First-principles data

PtBe$_{12}$ [I4/mmm]; r2SCAN; minimum Be–Be interatomic distance: 2.09 angstrom; minimum platinum–beryllium bond distance d$_{min}$: 2.52 angstrom
KScTeSe [R3m]; r2SCAN+rVV10; minimum scandium–selenium bond distance d$_{min}$: 2.76 angstrom; minimum scandium–tellurium bond distance d$_{min}$: 2.92 angstrom; minimum potassium–selenium bond distance d$_{min}$: 3.26 angstrom
Zn$_{3}$Po$_{2}$Se [Cc]; r2SCAN+rVV10; minimum zinc–selenium bond distance d$_{min}$: 2.46 angstrom; minimum zinc–polonium bond distance d$_{min}$: 2.70 angstrom
TiTaB$_{3}$ [Cmcm]; r2SCAN; minimum B–B interatomic distance: 1.74 angstrom; minimum tantalum–boron bond distance d$_{min}$: 2.37 angstrom; minimum titanium–boron bond distance d$_{min}$: 2.38 angstrom
Ag$_{7}$Zn$_{2}$Al$_{2}$ [Imm2]; r2SCAN; minimum silver–aluminum bond distance d$_{min}$: 2.63 angstrom; minimum silver–zinc bond distance d$_{min}$: 2.64 angstrom
Sr(OH)I·4H$_{2}$O [P$\bar{1}$]; r2SCAN+rVV10; minimum oxygen–hydrogen bond distance d$_{min}$: 0.97 angstrom; minimum hydrogen–iodine bond distance d$_{min}$: 2.55 angstrom; minimum strontium–oxygen bond distance d$_{min}$: 2.56 angstrom
Sr$_{6}$PdAu [R$\bar{3}$]; r2SCAN; minimum strontium–palladium bond distance d$_{min}$: 3.04 angstrom; minimum strontium–gold bond distance d$_{min}$: 3.12 angstrom
Rb$_{3}$MoO$_{3}$F$_{3}$ [R3]; r2SCAN; minimum molybdenum–oxygen bond distance d$_{min}$: 1.76 angstrom; minimum molybdenum–fluorine bond distance d$_{min}$: 2.11 angstrom; minimum rubidium–fluorine bond distance d$_{min}$: 2.67 angstrom
FePt4Cu3 [P4/mmm]; r2SCAN; minimum iron–platinum bond distance d$_{min}$: 2.63 angstrom; minimum platinum–copper bond distance d$_{min}$: 2.63 angstrom
Ni(SeO3)2 [P21/c]; r2SCAN+U; minimum selenium–oxygen bond distance d$_{min}$: 1.72 angstrom; minimum nickel–oxygen bond distance d$_{min}$: 1.86 angstrom
TiAu$_{2}$ [I4/mmm]; r2SCAN; minimum titanium–gold bond distance d$_{min}$: 2.81 angstrom
Ca4Hg3Cd [R-3m]; r2SCAN; minimum calcium–mercury bond distance d$_{min}$: 3.22 angstrom; minimum calcium–cadmium bond distance d$_{min}$: 3.28 angstrom
K$_{2}$Tl$_{2}$P$_{2}$S$_{6}$ [C2/m]; r2SCAN+rVV10; minimum phosphorus–sulfur bond distance d$_{min}$: 2.02 angstrom; minimum thallium–sulfur bond distance d$_{min}$: 2.93 angstrom; minimum potassium–sulfur bond distance d$_{min}$: 3.16 angstrom
YNi$_{4}$As$_{2}$ [R$\bar{3}$m]; r2SCAN; minimum nickel–arsenic bond distance d$_{min}$: 2.33 angstrom; minimum yttrium–arsenic bond distance d$_{min}$: 2.94 angstrom
MnGaPaO5 [C2/c]; r2SCAN+U; minimum gallium–oxygen bond distance d$_{min}$: 1.93 angstrom; minimum manganese–oxygen bond distance d$_{min}$: 2.01 angstrom; minimum protactinium–oxygen bond distance d$_{min}$: 2.08 angstrom
Sc$_{3}$Mn$_{2}$RhSi$_{3}$ [Amm2]; r2SCAN; minimum rhodium–silicon bond distance d$_{min}$: 2.50 angstrom; minimum manganese–silicon bond distance d$_{min}$: 2.54 angstrom; minimum scandium–silicon bond distance d$_{min}$: 2.75 angstrom
C$_{32}$H$_{36}$Al$_{2}$Cl$_{2}$CrN$_{2}$S$_{2}$ [P$\bar{1}$]; r2SCAN+rVV10; minimum aluminum–chlorine bond distance d$_{min}$: 2.32 angstrom
MoRhPt [Imm2]; r2SCAN; minimum molybdenum–rhodium bond distance d$_{min}$: 2.71 angstrom; minimum rhodium–platinum bond distance d$_{min}$: 2.72 angstrom
VMoCo$_{6}$ [P4/mmm]; r2SCAN; minimum Co–Co interatomic distance: 2.47 angstrom; minimum vanadium–cobalt bond distance d$_{min}$: 2.48 angstrom; minimum molybdenum–cobalt bond distance d$_{min}$: 2.50 angstrom
K2BaCdBr6 [R3]; r2SCAN+rVV10; minimum cadmium–bromine bond distance d$_{min}$: 2.77 angstrom; minimum barium–bromine bond distance d$_{min}$: 3.13 angstrom; minimum potassium–bromine bond distance d$_{min}$: 3.20 angstrom
SrMgPd$_{2}$Zn$_{2}$ [P$\bar{3}$m1]; r2SCAN; minimum palladium–zinc bond distance d$_{min}$: 2.54 angstrom; minimum magnesium–palladium bond distance d$_{min}$: 2.84 angstrom; minimum strontium–zinc bond distance d$_{min}$: 3.40 angstrom
La$_{2}$Ir$_{2}$Al$_{3}$ [C2/m]; r2SCAN; minimum iridium–aluminum bond distance d$_{min}$: 2.57 angstrom; minimum lanthanum–iridium bond distance d$_{min}$: 3.05 angstrom
La$_{2}$Sb [P4/nmm]; r2SCAN+rVV10; minimum La–La interatomic distance: 3.27 angstrom; minimum lanthanum–antimony bond distance d$_{min}$: 3.35 angstrom
C13H9NO5 [P-1]; r2SCAN+rVV10; minimum carbon–hydrogen bond distance d$_{min}$: 1.08 angstrom; minimum carbon–oxygen bond distance d$_{min}$: 1.20 angstrom; minimum C–C interatomic distance: 1.35 angstrom; minimum carbon–nitrogen bond distance d$_{min}$: 1.36 angstrom
calcium perrhenate (CaRe$_{2}$O$_{8}$) [P$\bar{3}$m1]; r2SCAN+rVV10; minimum rhenium–oxygen bond distance d$_{min}$: 1.71 angstrom; minimum calcium–oxygen bond distance d$_{min}$: 2.33 angstrom
potassium chlorite (KClO$_{2}$) [Cmcm]; r2SCAN; minimum chlorine–oxygen bond distance d$_{min}$: 1.57 angstrom; minimum potassium–oxygen bond distance d$_{min}$: 2.80 angstrom
InSbSe [Cm]; r2SCAN+rVV10; minimum indium–selenium bond distance d$_{min}$: 2.60 angstrom; minimum indium–antimony bond distance d$_{min}$: 2.83 angstrom; minimum Sb–Sb interatomic distance: 2.84 angstrom
FeRu$_{2}$O$_{6}$ [P4$_{2}$/mnm]; r2SCAN+U; minimum ruthenium–oxygen bond distance d$_{min}$: 1.93 angstrom; minimum iron–oxygen bond distance d$_{min}$: 2.00 angstrom
Sr12MgAg5 [Immm]; r2SCAN; minimum Ag–Ag interatomic distance: 2.85 angstrom; minimum strontium–silver bond distance d$_{min}$: 3.25 angstrom; minimum strontium–magnesium bond distance d$_{min}$: 3.86 angstrom
Ca$_{2}$Au$_{6}$Zn$_{9}$ [P6/mmm]; r2SCAN; minimum gold–zinc bond distance d$_{min}$: 2.61 angstrom; minimum Zn–Zn interatomic distance: 2.69 angstrom; minimum calcium–gold bond distance d$_{min}$: 3.10 angstrom
Zr$_{5}$Sb$_{3}$Se [P6$_{3}$/mcm]; r2SCAN; minimum zirconium–selenium bond distance d$_{min}$: 2.73 angstrom; minimum zirconium–antimony bond distance d$_{min}$: 2.93 angstrom
Ba2SeF2 [Fddd]; r2SCAN+rVV10; minimum barium–fluorine bond distance d$_{min}$: 2.57 angstrom; minimum barium–selenium bond distance d$_{min}$: 3.21 angstrom